Simulation summary

[PBEsol+SOC] In₂GaAlP₄ in P3m1, #156, pressure: 6 GPa: lowest optical phonon at the zone centre (negative if imaginary) = 38.29 cm⁻¹
[hybrid DFT (HSE06)] K₃AgO₂ in Ibam, #72: lowest optical phonon at the zone centre (negative if imaginary) = 51.65 cm⁻¹
[DFT-PBEsol] ordered MgS₀.₂Se₀.₈ in Immm, #71, +1.2% strain applied along the [010] axis: lowest optical phonon at the zone centre (negative if imaginary) = 89.63 cm⁻¹, mean lattice thermal conductivity at 300 K = 5.874 W/(m K), mean lattice thermal conductivity at 300 K with a single isotope of each element = 5.952 W/(m K)
[HSE06+D3] InAlCl6 in C2: lowest optical phonon at the zone centre (negative if imaginary) = 84.10 cm⁻¹
[DFT (r2SCAN)] La₂Co₄Ge₃As in Amm2, #38, using the La₂Co₄Sb₃As cell parameters: lowest optical phonon at the zone centre (negative if imaginary) = 58.44 cm⁻¹
[DFT-PBEsol] MgCuZn₂ in P4/mmm, #123: lowest optical phonon at the zone centre (negative if imaginary) = 129.3 cm⁻¹
[r2SCAN+rVV10] PtSnSeS₂ in C2/m, #12, -2.25% biaxial strain parallel to (010): lowest optical phonon at the zone centre (negative if imaginary) = 31.32 cm⁻¹
[rVV10] Ga6Te3SeS2 in Cm: lowest optical phonon at the zone centre (negative if imaginary) = 43.45 cm⁻¹
[vdW-DF-cx] hexagonal YSi₂: lowest optical phonon at the zone centre (negative if imaginary) = 116.4 cm⁻¹
[PET-OMat-S (machine-learned potential)] PtS in P4₂/mmc, #131, -1.6% biaxial strain parallel to (110): lowest optical phonon at the zone centre (negative if imaginary) = 104.6 cm⁻¹
[MACE-MPA-0 (machine-learned potential)] Zr6ScGa2C3 in C2/m: lowest optical phonon at the zone centre (negative if imaginary) = -36.60 cm⁻¹
[DFT (r2SCAN)] Zr₂TiFe₃ in R-3m, #166 (remark: doubtful): lowest optical phonon at the zone centre (negative if imaginary) = 141.2 cm⁻¹